Simulation summary

* trigonal CaCd₂P₂ (space group P3̄m1): HSE06+SOC intrinsic electrical conductivity divided by the relaxation time at 900 K 0.00028 ×10¹⁸ per Ω m s
* tetragonal CaPtSi₃ (space group I4mm): r²SCAN+SOC (remark: The undoped crystal's own electrons and holes change the coefficient by 10 μV/K or more up to 10²¹ per cm³ at 300 K, up to 10²¹ at 600 K and up to 10²¹ at 900 K, and the second set's often at heavier doping and lower temperature too. Those values, of which some even have their sign reversed, hang on the overlap, and on giving electrons and holes the same relaxation time) intrinsic electrical conductivity divided by the relaxation time at 300 K 420 ×10¹⁸ per Ω m s, intrinsic electrical conductivity divided by the relaxation time at 600 K 420 ×10¹⁸ per Ω m s, intrinsic electrical conductivity divided by the relaxation time at 900 K 420 ×10¹⁸ per Ω m s
* Hg4TeS3 (space group Pmn21): r²SCAN+SOC (remark: The undoped crystal's own electrons and holes change the coefficient by 10 μV/K or more up to 10¹⁹ per cm³ at 300 K, up to 10²⁰ at 600 K and up to 10²⁰ at 900 K, and the second set's often at heavier doping and lower temperature too. Those values, of which some even have their sign reversed, hang on the gap, and on giving electrons and holes the same relaxation time. r2SCAN usually makes a gap too narrow) relaxation-time-normalized electrical conductivity of the undoped crystal parallel to the c axis at 300 K 0.56 ×10¹⁸ per Ω m s, relaxation-time-normalized electrical conductivity of the undoped crystal parallel to the c axis at 600 K 1.7 ×10¹⁸ per Ω m s, relaxation-time-normalized electrical conductivity of the undoped crystal parallel to the c axis at 900 K 3.2 ×10¹⁸ per Ω m s
* orthorhombic SrRh₂B₂ (space group Fddd): r²SCAN+SOC (remark: The undoped crystal's own electrons and holes change the coefficient by 10 μV/K or more up to 10²¹ per cm³ at 300 K, up to 10²¹ at 600 K and up to 10²¹ at 900 K, and the second set's often at heavier doping and lower temperature too. Those values hang on the overlap, and on giving electrons and holes the same relaxation time. r2SCAN can close a real gap. HSE06 gives these bands no gap) intrinsic electrical conductivity in the a direction divided by the relaxation time at 300 K 140 ×10¹⁸ per Ω m s, intrinsic electrical conductivity in the a direction divided by the relaxation time at 600 K 140 ×10¹⁸ per Ω m s, intrinsic electrical conductivity in the a direction divided by the relaxation time at 900 K 140 ×10¹⁸ per Ω m s, relaxation-time-normalized electrical conductivity of the undoped crystal parallel to the b axis at 300 K 120 ×10¹⁸ per Ω m s, relaxation-time-normalized electrical conductivity of the undoped crystal parallel to the b axis at 600 K 120 ×10¹⁸ per Ω m s, relaxation-time-normalized electrical conductivity of the undoped crystal parallel to the b axis at 900 K 130 ×10¹⁸ per Ω m s
* WMo2Te6 (space group P3m1): r²SCAN+SOC (remark: The undoped crystal's own electrons and holes change the coefficient by 10 μV/K or more up to 10¹⁸ per cm³ at 600 K and up to 10¹⁹ at 900 K, and the second set's often at heavier doping and lower temperature too. Those values hang on the gap, and on giving electrons and holes the same relaxation time. r2SCAN usually makes a gap too narrow. HSE06 gives these bands a gap of 0.87 eV) intrinsic electrical conductivity divided by the relaxation time at 600 K 0.010 ×10¹⁸ per Ω m s, intrinsic electrical conductivity divided by the relaxation time at 900 K 0.15 ×10¹⁸ per Ω m s
* tetragonal BaMgSi (space group P4/nmm): HSE06+SOC intrinsic electrical conductivity divided by the relaxation time at 300 K 25 ×10¹⁸ per Ω m s, intrinsic electrical conductivity divided by the relaxation time at 600 K 26 ×10¹⁸ per Ω m s, intrinsic electrical conductivity divided by the relaxation time at 900 K 29 ×10¹⁸ per Ω m s
* orthorhombic Rh₈Zn₅B₄ (space group Cmmm): r²SCAN+SOC (remark: The undoped crystal's own electrons and holes change the coefficient by 10 μV/K or more up to 10²¹ per cm³ at 300 K, up to 10²¹ at 600 K and up to 10²¹ at 900 K, and the second set's often at heavier doping and lower temperature too. Those values hang on the overlap, and on giving electrons and holes the same relaxation time. r2SCAN can close a real gap) intrinsic electrical conductivity in the a direction divided by the relaxation time at 300 K 270 ×10¹⁸ per Ω m s, intrinsic electrical conductivity in the a direction divided by the relaxation time at 600 K 270 ×10¹⁸ per Ω m s, intrinsic electrical conductivity in the a direction divided by the relaxation time at 900 K 270 ×10¹⁸ per Ω m s, relaxation-time-normalized electrical conductivity of the undoped crystal parallel to the b axis at 300 K 160 ×10¹⁸ per Ω m s, relaxation-time-normalized electrical conductivity of the undoped crystal parallel to the b axis at 600 K 150 ×10¹⁸ per Ω m s, relaxation-time-normalized electrical conductivity of the undoped crystal parallel to the b axis at 900 K 150 ×10¹⁸ per Ω m s
* tetragonal AgInTe₂ (silver indium ditelluride) (space group I4̄2d): HSE06+SOC intrinsic electrical conductivity divided by the relaxation time at 600 K 0.0012 ×10¹⁸ per Ω m s, intrinsic electrical conductivity divided by the relaxation time at 900 K 0.029 ×10¹⁸ per Ω m s
* RbAuBr4 (space group P21/c): r²SCAN+SOC (remark: The undoped crystal's own electrons and holes change the coefficient by 10 μV/K or more up to 10¹⁸ per cm³ at 900 K, and the second set's often at heavier doping and lower temperature too. Those values hang on the gap, and on giving electrons and holes the same relaxation time. r2SCAN usually makes a gap too narrow; The holes are so heavy that they may hop rather than move in bands, which the calculation assumes) electrical conductivity per relaxation time σ/τ of the undoped material in its most conductive direction at 900 K 0.00097 ×10¹⁸ per Ω m s, electrical conductivity divided by relaxation time (undoped, second-best conducting axis, 900 K) 0.00043 ×10¹⁸ per Ω m s, intrinsic conductivity per relaxation time σ/τ at 900 K along the least conductive axis 0.00026 ×10¹⁸ per Ω m s
* orthorhombic CaSn₄Se₅ (space group Immm): HSE06+SOC intrinsic electrical conductivity divided by the relaxation time at 300 K 0.015 ×10¹⁸ per Ω m s, intrinsic electrical conductivity divided by the relaxation time at 600 K 0.41 ×10¹⁸ per Ω m s, intrinsic electrical conductivity divided by the relaxation time at 900 K 1.6 ×10¹⁸ per Ω m s
* orthorhombic BaSrZnP₂ (space group Cmc2₁): HSE06+SOC intrinsic electrical conductivity divided by the relaxation time at 600 K 1.6e-05 ×10¹⁸ per Ω m s, intrinsic electrical conductivity divided by the relaxation time at 900 K 0.0020 ×10¹⁸ per Ω m s
* Pb6Se5 (space group C2/m): HSE06+SOC electrical conductivity per relaxation time σ/τ of the undoped material in its most conductive direction at 300 K 52 ×10¹⁸ per Ω m s, electrical conductivity per relaxation time σ/τ of the undoped material in its most conductive direction at 600 K 64 ×10¹⁸ per Ω m s, electrical conductivity per relaxation time σ/τ of the undoped material in its most conductive direction at 900 K 78 ×10¹⁸ per Ω m s, electrical conductivity divided by relaxation time (undoped, second-best conducting axis, 300 K) 42 ×10¹⁸ per Ω m s, electrical conductivity divided by relaxation time (undoped, second-best conducting axis, 600 K) 49 ×10¹⁸ per Ω m s, electrical conductivity divided by relaxation time (undoped, second-best conducting axis, 900 K) 56 ×10¹⁸ per Ω m s
* AgHg2InTe4 (space group I-42m): r²SCAN+SOC (remark: The undoped crystal's own electrons and holes change the coefficient by 10 μV/K or more up to 10¹⁹ per cm³ at 300 K, up to 10¹⁹ at 600 K and up to 10²⁰ at 900 K, and the second set's often at heavier doping and lower temperature too. Those values, of which some even have their sign reversed, hang on the gap, and on giving electrons and holes the same relaxation time. r2SCAN usually makes a gap too narrow. HSE06 gives these bands a gap of 0.25 eV) intrinsic electrical conductivity divided by the relaxation time at 300 K 0.43 ×10¹⁸ per Ω m s, intrinsic electrical conductivity divided by the relaxation time at 600 K 1.2 ×10¹⁸ per Ω m s, intrinsic electrical conductivity divided by the relaxation time at 900 K 2.2 ×10¹⁸ per Ω m s
* monoclinic Tl₃BSe₃ (space group P2₁/m): r²SCAN+SOC (remark: The undoped crystal's own electrons and holes change the coefficient by 10 μV/K or more up to 10¹⁸ per cm³ at 900 K, and the second set's often at heavier doping and lower temperature too. Those values hang on the gap, and on giving electrons and holes the same relaxation time. r2SCAN usually makes a gap too narrow. HSE06 gives these bands a gap of 1.10 eV) electrical conductivity per relaxation time σ/τ of the undoped material in its most conductive direction at 600 K 0.0010 ×10¹⁸ per Ω m s, electrical conductivity per relaxation time σ/τ of the undoped material in its most conductive direction at 900 K 0.038 ×10¹⁸ per Ω m s, electrical conductivity divided by relaxation time (undoped, second-best conducting axis, 600 K) 0.0010 ×10¹⁸ per Ω m s, electrical conductivity divided by relaxation time (undoped, second-best conducting axis, 900 K) 0.037 ×10¹⁸ per Ω m s, intrinsic conductivity per relaxation time σ/τ at 600 K along the least conductive axis 0.00049 ×10¹⁸ per Ω m s, intrinsic conductivity per relaxation time σ/τ at 900 K along the least conductive axis 0.019 ×10¹⁸ per Ω m s
* orthorhombic Li₇Sn₂ (space group Cmmm): HSE06+SOC intrinsic electrical conductivity divided by the relaxation time at 300 K 130 ×10¹⁸ per Ω m s, intrinsic electrical conductivity divided by the relaxation time at 600 K 130 ×10¹⁸ per Ω m s, intrinsic electrical conductivity divided by the relaxation time at 900 K 140 ×10¹⁸ per Ω m s
* hexagonal La₂Zn₆Ge₃ (space group P6̄2m): HSE06+SOC intrinsic electrical conductivity in the a direction divided by the relaxation time at 300 K 42 ×10¹⁸ per Ω m s, intrinsic electrical conductivity in the a direction divided by the relaxation time at 600 K 44 ×10¹⁸ per Ω m s, intrinsic electrical conductivity in the a direction divided by the relaxation time at 900 K 48 ×10¹⁸ per Ω m s, relaxation-time-normalized electrical conductivity of the undoped crystal parallel to the c axis at 300 K 58 ×10¹⁸ per Ω m s, relaxation-time-normalized electrical conductivity of the undoped crystal parallel to the c axis at 600 K 63 ×10¹⁸ per Ω m s, relaxation-time-normalized electrical conductivity of the undoped crystal parallel to the c axis at 900 K 71 ×10¹⁸ per Ω m s
* tetragonal Ba₅BiSbO₂ (space group P4/mmm): r²SCAN+SOC (remark: The undoped crystal's own electrons and holes change the coefficient by 10 μV/K or more up to 10¹⁸ per cm³ at 600 K and up to 10¹⁹ at 900 K, and the second set's often at heavier doping and lower temperature too. Those values, of which some even have their sign reversed, hang on the gap, and on giving electrons and holes the same relaxation time. r2SCAN usually makes a gap too narrow. HSE06 gives these bands a gap of 0.52 eV) intrinsic electrical conductivity divided by the relaxation time at 300 K 0.0014 ×10¹⁸ per Ω m s, intrinsic electrical conductivity divided by the relaxation time at 600 K 0.092 ×10¹⁸ per Ω m s, intrinsic electrical conductivity divided by the relaxation time at 900 K 0.50 ×10¹⁸ per Ω m s
* hexagonal WMo₃Te₂S₆ (space group P6̄m2): r²SCAN+SOC (remark: The undoped crystal's own electrons and holes change the coefficient by 10 μV/K or more up to 10²⁰ per cm³ at 300 K, up to 10²⁰ at 600 K and up to 10²¹ at 900 K, and the second set's often at heavier doping and lower temperature too. Those values, of which some even have their sign reversed, hang on the overlap, and on giving electrons and holes the same relaxation time. r2SCAN can close a real gap) intrinsic electrical conductivity divided by the relaxation time at 300 K 11 ×10¹⁸ per Ω m s, intrinsic electrical conductivity divided by the relaxation time at 600 K 15 ×10¹⁸ per Ω m s, intrinsic electrical conductivity divided by the relaxation time at 900 K 18 ×10¹⁸ per Ω m s
* Cu2HgSiSe4 (space group Pmn21): r²SCAN+SOC (remark: The undoped crystal's own electrons and holes change the coefficient by 10 μV/K or more up to 10¹⁹ per cm³ at 600 K and up to 10²⁰ at 900 K, and the second set's often at heavier doping and lower temperature too. Those values, of which some even have their sign reversed, hang on the gap, and on giving electrons and holes the same relaxation time. r2SCAN usually makes a gap too narrow. HSE06 gives these bands a gap of 1.01 eV) intrinsic electrical conductivity divided by the relaxation time at 300 K 0.0049 ×10¹⁸ per Ω m s, intrinsic electrical conductivity divided by the relaxation time at 600 K 0.22 ×10¹⁸ per Ω m s, intrinsic electrical conductivity divided by the relaxation time at 900 K 0.97 ×10¹⁸ per Ω m s
* trigonal CoTaTe₂ (space group P3m1): r²SCAN+SOC (remark: The undoped crystal's own electrons and holes change the coefficient by 10 μV/K or more up to 10¹⁹ per cm³ at 600 K and up to 10²⁰ at 900 K, and the second set's often at heavier doping and lower temperature too. Those values hang on the gap, and on giving electrons and holes the same relaxation time. r2SCAN usually makes a gap too narrow. HSE06 gives these bands a gap of 0.70 eV) intrinsic electrical conductivity divided by the relaxation time at 300 K 0.0015 ×10¹⁸ per Ω m s, intrinsic electrical conductivity divided by the relaxation time at 600 K 0.21 ×10¹⁸ per Ω m s, intrinsic electrical conductivity divided by the relaxation time at 900 K 1.5 ×10¹⁸ per Ω m s
* CsAuSe3 (space group C2/c): HSE06+SOC electrical conductivity per relaxation time σ/τ of the undoped material in its most conductive direction at 900 K 0.00019 ×10¹⁸ per Ω m s, electrical conductivity divided by relaxation time (undoped, second-best conducting axis, 900 K) 0.00013 ×10¹⁸ per Ω m s, intrinsic conductivity per relaxation time σ/τ at 900 K along the least conductive axis 8.1e-05 ×10¹⁸ per Ω m s
* hexagonal MoS₂ (molybdenum(IV) sulfide) (space group P6₃/mmc): r²SCAN+SOC intrinsic electrical conductivity in the a direction divided by the relaxation time at 900 K 0.0040 ×10¹⁸ per Ω m s
* La3MoN5 (space group I4/mcm): HSE06+SOC intrinsic electrical conductivity divided by the relaxation time at 900 K 0.0018 ×10¹⁸ per Ω m s
* chalcopyrite copper indium disulfide (space group I4̄2d): r²SCAN+SOC (remark: The undoped crystal's own electrons and holes change the coefficient by 10 μV/K or more up to 10¹⁹ per cm³ at 600 K and up to 10²⁰ at 900 K, and the second set's often at heavier doping and lower temperature too. Those values, of which some even have their sign reversed, hang on the gap, and on giving electrons and holes the same relaxation time. r2SCAN usually makes a gap too narrow. HSE06 gives these bands a gap of 1.19 eV) intrinsic electrical conductivity in the a direction divided by the relaxation time at 300 K 0.0025 ×10¹⁸ per Ω m s, intrinsic electrical conductivity in the a direction divided by the relaxation time at 600 K 0.19 ×10¹⁸ per Ω m s, intrinsic electrical conductivity in the a direction divided by the relaxation time at 900 K 0.97 ×10¹⁸ per Ω m s, relaxation-time-normalized electrical conductivity of the undoped crystal parallel to the c axis at 300 K 0.0024 ×10¹⁸ per Ω m s, relaxation-time-normalized electrical conductivity of the undoped crystal parallel to the c axis at 600 K 0.18 ×10¹⁸ per Ω m s, relaxation-time-normalized electrical conductivity of the undoped crystal parallel to the c axis at 900 K 0.90 ×10¹⁸ per Ω m s
* orthorhombic ordered Cd₀.₅Zn₀.₅O (space group Pna2₁): HSE06+SOC intrinsic electrical conductivity divided by the relaxation time at 900 K 0.00041 ×10¹⁸ per Ω m s
* 1T-titanium(IV) sulfide: r²SCAN+SOC (remark: The undoped crystal's own electrons and holes change the coefficient by 10 μV/K or more up to 10¹⁹ per cm³ at 300 K, up to 10²⁰ at 600 K and up to 10²⁰ at 900 K, and the second set's often at heavier doping and lower temperature too. Those values hang on the gap, and on giving electrons and holes the same relaxation time. r2SCAN usually makes a gap too narrow. HSE06 gives these bands a gap of 0.57 eV) intrinsic electrical conductivity in the a direction divided by the relaxation time at 300 K 0.61 ×10¹⁸ per Ω m s, intrinsic electrical conductivity in the a direction divided by the relaxation time at 600 K 4.6 ×10¹⁸ per Ω m s, intrinsic electrical conductivity in the a direction divided by the relaxation time at 900 K 12 ×10¹⁸ per Ω m s, relaxation-time-normalized electrical conductivity of the undoped crystal parallel to the c axis at 300 K 0.10 ×10¹⁸ per Ω m s, relaxation-time-normalized electrical conductivity of the undoped crystal parallel to the c axis at 600 K 1.5 ×10¹⁸ per Ω m s, relaxation-time-normalized electrical conductivity of the undoped crystal parallel to the c axis at 900 K 5.3 ×10¹⁸ per Ω m s
* tetragonal Ba₂Ca₂BiPO (space group I4mm): r²SCAN+SOC (remark: The undoped crystal's own electrons and holes change the coefficient by 10 μV/K or more up to 10¹⁸ per cm³ at 300 K, up to 10¹⁹ at 600 K and up to 10¹⁹ at 900 K, and the second set's often at heavier doping and lower temperature too. Those values hang on the gap, and on giving electrons and holes the same relaxation time. r2SCAN usually makes a gap too narrow. HSE06 gives these bands a gap of 0.37 eV) intrinsic electrical conductivity divided by the relaxation time at 300 K 0.031 ×10¹⁸ per Ω m s, intrinsic electrical conductivity divided by the relaxation time at 600 K 0.48 ×10¹⁸ per Ω m s, intrinsic electrical conductivity divided by the relaxation time at 900 K 1.5 ×10¹⁸ per Ω m s
* ScSb3S6 (space group P21/m): r²SCAN+SOC (remark: The undoped crystal's own electrons and holes change the coefficient by 10 μV/K or more up to 10¹⁸ per cm³ at 900 K, and the second set's often at heavier doping and lower temperature too. Those values hang on the gap, and on giving electrons and holes the same relaxation time. r2SCAN usually makes a gap too narrow. HSE06 gives these bands a gap of 1.38 eV) intrinsic electrical conductivity divided by the relaxation time at 600 K 0.00054 ×10¹⁸ per Ω m s, intrinsic electrical conductivity divided by the relaxation time at 900 K 0.019 ×10¹⁸ per Ω m s
* 6H-ZnSe (space group P63mc): r²SCAN+SOC intrinsic electrical conductivity in the a direction divided by the relaxation time at 900 K 7.7e-05 ×10¹⁸ per Ω m s, relaxation-time-normalized electrical conductivity of the undoped crystal parallel to the c axis at 900 K 8e-05 ×10¹⁸ per Ω m s
* orthorhombic In₃AsSe₃ (space group Pmn2₁): r²SCAN+SOC (remark: The undoped crystal's own electrons and holes change the coefficient by 10 μV/K or more up to 10¹⁸ per cm³ at 600 K and up to 10¹⁹ at 900 K, and the second set's often at heavier doping and lower temperature too. Those values, of which some even have their sign reversed, hang on the gap, and on giving electrons and holes the same relaxation time. r2SCAN usually makes a gap too narrow. HSE06 gives these bands a gap of 1.01 eV) intrinsic electrical conductivity divided by the relaxation time at 300 K 4.7e-05 ×10¹⁸ per Ω m s, intrinsic electrical conductivity divided by the relaxation time at 600 K 0.025 ×10¹⁸ per Ω m s, intrinsic electrical conductivity divided by the relaxation time at 900 K 0.24 ×10¹⁸ per Ω m s
* monoclinic ordered In₀.₇₅Ga₀.₂₅N (space group Cm): r²SCAN+SOC (remark: The undoped crystal's own electrons and holes change the coefficient by 10 μV/K or more up to 10¹⁹ per cm³ at 600 K and up to 10²⁰ at 900 K, and the second set's often at heavier doping and lower temperature too. Those values, of which some even have their sign reversed, hang on the gap, and on giving electrons and holes the same relaxation time. r2SCAN usually makes a gap too narrow. HSE06 gives these bands a gap of 1.02 eV) electrical conductivity per relaxation time σ/τ of the undoped material in its most conductive direction at 300 K 0.0033 ×10¹⁸ per Ω m s, electrical conductivity per relaxation time σ/τ of the undoped material in its most conductive direction at 600 K 0.21 ×10¹⁸ per Ω m s, electrical conductivity per relaxation time σ/τ of the undoped material in its most conductive direction at 900 K 0.97 ×10¹⁸ per Ω m s, electrical conductivity divided by relaxation time (undoped, second-best conducting axis, 300 K) 0.0028 ×10¹⁸ per Ω m s, electrical conductivity divided by relaxation time (undoped, second-best conducting axis, 600 K) 0.20 ×10¹⁸ per Ω m s, electrical conductivity divided by relaxation time (undoped, second-best conducting axis, 900 K) 0.93 ×10¹⁸ per Ω m s
* LaYCu2O2Te2 (space group P4mm): HSE06+SOC intrinsic electrical conductivity divided by the relaxation time at 900 K 9e-05 ×10¹⁸ per Ω m s